{"formula": "Zr2ON2", "sg": "P1", "case": "zirconium self-interstitial", "xc": "r2SCAN with HSE06 band edges", "remark": "further charges may be stable", "N_unpaired (q = +4)": 0.00, "N_unpaired (q = +3)": 1, "N_unpaired (q = +2)": 0.00, "N_unpaired (q = +1)": 1, "N_unpaired (q = 0)": 0.00}
{"formula": "LiAlTe2", "sg": "I-42d", "case": "Te vacancy", "xc": "r2SCAN+rVV10 with HSE06 band edges", "N_unpaired (q = +2)": 0.00, "N_unpaired (q = 0)": 0.00, "N_unpaired (q = -1)": 1, "N_unpaired (q = -2)": 0.00}
{"formula": "HP2-SiS2", "case": "silicon vacancy, 4e site (0.06, 0.14, 0.34)", "xc": "r2SCAN with HSE06 band edges", "N_unpaired (q = +2)": 0.00, "N_unpaired (q = +1)": 1, "N_unpaired (q = 0)": 0.00, "N_unpaired (q = -2)": 0.00}
{"formula": "Ga7InAs8", "sg": "F-43m", "case": "arsenic-on-gallium antisite defect, Wyckoff position 24g (0.0, 0.25, 0.25)", "xc": "r2SCAN with HSE06 band edges", "remark": "further charges may be stable", "N_unpaired (q = +1)": 1, "N_unpaired (q = 0)": 0.00}
{"formula": "ZnCdMg2S4", "sg": "I-42m", "case": "sulfur-site fluorine", "xc": "r2SCAN with HSE06 band edges", "N_unpaired (q = +1)": 0.00, "N_unpaired (q = 0)": 1, "N_unpaired (q = -1)": 0.00}
{"formula": "ZrS2", "sg": "R-3m", "case": "sulfur-site phosphorus, 6c (0, 0, 0.38)", "xc": "r2SCAN+rVV10 with HSE06 band edges", "N_unpaired (q = +1)": 0.00, "N_unpaired (q = 0)": 1, "N_unpaired (q = -1)": 0.00}
{"formula": "Lu2Ge2O7", "sg": "P-1", "case": "Lu vacancy, site 2i at 0.23 0.45 0.24", "xc": "r2SCAN with HSE06 band edges", "remark": "further charges may be stable", "N_unpaired (q = +3)": 0.00, "N_unpaired (q = +2)": 1, "N_unpaired (q = +1)": 0.00, "N_unpaired (q = 0)": 1, "N_unpaired (q = -1)": 2, "N_unpaired (q = -2)": 1}
{"formula": "sulvanite VCu3S4", "case": "vanadium-on-copper antisite defect", "xc": "r2SCAN with HSE06 band edges", "N_unpaired (q = +1)": 3, "N_unpaired (q = 0)": 2, "N_unpaired (q = -1)": 1}
{"formula": "K3(CO3)F", "sg": "R-3c", "case": "O vacancy", "xc": "r2SCAN with HSE06 band edges", "remark": "further charges may be stable", "N_unpaired (q = +2)": 0.00, "N_unpaired (q = +1)": 1, "N_unpaired (q = 0)": 0.00}
{"formula": "CdMg2Te3", "sg": "Cc", "case": "cadmium-site lithium", "xc": "r2SCAN+rVV10 with HSE06 band edges", "remark": "further charges may be stable", "N_unpaired (q = 0)": 1, "N_unpaired (q = -1)": 0.00}
{"formula": "Pt3Ca2O8", "sg": "R-3m", "case": "oxygen-site chlorine, 6c (0, 0, 0.1)", "xc": "r2SCAN with HSE06 band edges", "remark": "further charges may be stable", "N_unpaired (q = +1)": 0.00, "N_unpaired (q = 0)": 1}
{"formula": "BaMg(CO3)2", "sg": "R-3c", "case": "Cl on O's site", "xc": "r2SCAN with HSE06 band edges", "remark": "further charges may be stable", "N_unpaired (q = +1)": 0.00, "N_unpaired (q = 0)": 1, "N_unpaired (q = -1)": 0.00}
{"formula": "ZrF4", "sg": "P21/c", "case": "lithium interstitial defect", "xc": "r2SCAN with HSE06 band edges", "remark": "further charges may be stable", "N_unpaired (q = +1)": 0.00, "N_unpaired (q = 0)": 1}
{"formula": "RuYNaH6", "sg": "F-43m", "case": "hydrogen vacancy", "xc": "r2SCAN with HSE06 band edges", "N_unpaired (q = +1)": 0.00, "N_unpaired (q = 0)": 1, "N_unpaired (q = -1)": 0.00}
{"formula": "Be2GeSiP4", "sg": "I-4", "case": "Ge vacancy", "xc": "r2SCAN with HSE06 band edges", "remark": "further charges may be stable", "N_unpaired (q = +2)": 0.00, "N_unpaired (q = +1)": 1, "N_unpaired (q = 0)": 0.00}
{"formula": "SrBa4O5", "sg": "I4/m", "case": "oxygen-site nitrogen, crystallographic site 2b, atomic coordinates (0, 0, 0.5)", "xc": "r2SCAN with HSE06 band edges", "N_unpaired (q = +3)": 2, "N_unpaired (q = +1)": 0.00, "N_unpaired (q = 0)": 1, "N_unpaired (q = -1)": 0.00}
{"formula": "Zn2Si2As3P", "sg": "C2", "case": "Si on Zn's site", "xc": "r2SCAN with HSE06 band edges", "N_unpaired (q = +2)": 0.00, "N_unpaired (q = +1)": 1, "N_unpaired (q = 0)": 0.00}
{"formula": "Ge3F8", "sg": "P21/c", "case": "fluorine-site oxygen, 4e site (0.02, 0.56, 0.36)", "xc": "r2SCAN+rVV10 with HSE06 band edges", "N_unpaired (q = +1)": 0.00, "N_unpaired (q = 0)": 1, "N_unpaired (q = -1)": 0.00}
{"formula": "MgPdPt2O6", "sg": "Cmmm", "case": "Al on Mg's site", "xc": "r2SCAN with HSE06 band edges", "remark": "further charges may be stable", "N_unpaired (q = +1)": 0.00, "N_unpaired (q = 0)": 1}
{"formula": "GaLiK2F6", "sg": "Fm-3m", "case": "fluorine-site oxygen", "xc": "r2SCAN with HSE06 band edges", "N_unpaired (q = +1)": 2, "N_unpaired (q = 0)": 1, "N_unpaired (q = -1)": 0.00}
{"formula": "rock-salt PbTe", "sg": "Fm-3m", "case": "Co on Pb's site", "xc": "r2SCAN+rVV10 with HSE06 band edges", "remark": "further charges may be stable", "N_unpaired (q = 0)": 3, "N_unpaired (q = -1)": 2}
{"formula": "AlGaO3", "sg": "R32", "case": "gallium-site chromium", "xc": "r2SCAN with HSE06 band edges", "remark": "further charges may be stable", "N_unpaired (q = +2)": 1, "N_unpaired (q = +1)": 2, "N_unpaired (q = 0)": 3, "N_unpaired (q = -1)": 4}
{"formula": "wurtzite ZnTe", "sg": "P63mc", "case": "tellurium-site oxygen", "xc": "r2SCAN+rVV10 with HSE06 band edges", "N_unpaired (q = 0)": 0.00, "N_unpaired (q = -1)": 1, "N_unpaired (q = -2)": 0.00}
{"formula": "Sr3BN3", "sg": "P4/mmm", "case": "boron-on-nitrogen antisite defect, Wyckoff position 2g (0, 0, 0.34)", "xc": "r2SCAN with HSE06 band edges", "remark": "further charges may be stable", "N_unpaired (q = -1)": 1, "N_unpaired (q = -2)": 0.00}
{"formula": "chalcopyrite AlGaAs2", "case": "arsenic-on-gallium antisite defect", "xc": "r2SCAN with HSE06 band edges", "remark": "further charges may be stable", "N_unpaired (q = +2)": 0.00, "N_unpaired (q = +1)": 1, "N_unpaired (q = 0)": 0.00}
{"formula": "Al7InN8", "sg": "Cm", "case": "aluminum self-interstitial", "xc": "r2SCAN with HSE06 band edges", "N_unpaired (q = +3)": 0.00, "N_unpaired (q = +2)": 1, "N_unpaired (q = +1)": 0.00}
{"formula": "TiGe2O6", "sg": "C2/c", "case": "germanium-on-titanium antisite defect", "xc": "r2SCAN with HSE06 band edges", "remark": "further charges may be stable", "N_unpaired (q = +1)": 1, "N_unpaired (q = 0)": 0.00}
{"formula": "Y2Se3", "sg": "Fddd", "case": "yttrium vacancy, Wyckoff position 16g (0.12, 0.12, 0.38)", "xc": "r2SCAN+rVV10 with HSE06 band edges", "remark": "further charges may be stable", "N_unpaired (q = +1)": 0.00, "N_unpaired (q = -1)": 0.00, "N_unpaired (q = -2)": 1, "N_unpaired (q = -3)": 0.00}
{"formula": "α-ZrI2", "case": "hydrogen interstitial defect", "xc": "r2SCAN+rVV10 with HSE06 band edges", "N_unpaired (q = +1)": 0.00, "N_unpaired (q = 0)": 1}
{"formula": "BaSi6ON8", "sg": "Imm2", "case": "La on Ba's site", "xc": "r2SCAN with HSE06 band edges", "remark": "further charges may be stable", "N_unpaired (q = +1)": 0.00, "N_unpaired (q = 0)": 1}
{"formula": "wolframite-type TaGaO4", "sg": "P2/c", "case": "oxygen vacancy, Wyckoff position 4g (0.23, 0.11, 0.92)", "xc": "r2SCAN with HSE06 band edges", "N_unpaired (q = +2)": 0.00, "N_unpaired (q = 0)": 0.00, "N_unpaired (q = -1)": 1, "N_unpaired (q = -2)": 0.00}
{"formula": "Ba3Al(BO3)3", "sg": "R-3", "case": "O vacancy, site 18f at 0.04 0.14 0.38", "xc": "r2SCAN with HSE06 band edges", "N_unpaired (q = +2)": 0.00, "N_unpaired (q = 0)": 0.00, "N_unpaired (q = -1)": 1, "N_unpaired (q = -2)": 0.00}